## ordered In$_{0.25}$Ga$_{0.75}$Sb$_{0.5}$As$_{0.5}$ (Pm, #6)
MACE-MPA-0+D3(BJ) (machine-learned potential) results
cell volume V (8 atoms): 217.3 Å³

## PtSi (F-43m)
r2SCAN results
conventional cell volume (Z = 4): 156.6 Å³

## hexagonal NiSe (P63/mmc)
r2SCAN results
unit-cell volume (Z = 2): 60.78 Å³

## PtI2Br2 (P2/m)
LDA results
unit cell volume (5 atoms): 137.2 Å³

## C$_{3}$H$_{5}$N$_{5}$O$_{6}$ (P-1, #2)
r²SCAN+rVV10 results
unit cell volume (38 atoms): 356.8 Å³
volume per atom: 9.390 Å³

## Cu$_{2}$PbS$_{4}$Zn (I-42m, #121)
PBEsol results
remark: doubtful: it relaxed to a cell whose proportions differ from the given one's by over 8%
volume of the unit cell: 322.9 Å³
number of formula units Z: 2

## NaMnB2O5 (P1)
r²SCAN+U results
cell volume: 95.49 Å³
number of formula units Z: 1

## As$_{2}$CdCs$_{2}$Mg (P-4m2, #115)
PET-MAD-S 1.6 (machine-learned potential) results
unit cell volume: 187.5 Å³
number of formula units Z: 1

## CaGe$_{2}$MgPd$_{2}$ (P-3m1, #164)
PET-OMAD-S (machine-learned potential) results
cell volume V: 110.6 Å³
number of atoms in the cell: 6

## cubic HfO$_{3}$Sr (Pm-3m, #221)
r2SCAN results
conventional cell volume (Z = 1): 69.85 Å³

## O$_{8}$Ru$_{2}$TaV (Imm2, #44)
r2SCAN results
unit cell volume (24 atoms): 253.1 Å³

## Cu$_{3}$GdO$_{8}$Pb$_{2}$Sr$_{2}$ (P4/mmm, #123)
r²SCAN+U results
conventional cell volume (Z = 1): 231.2 Å³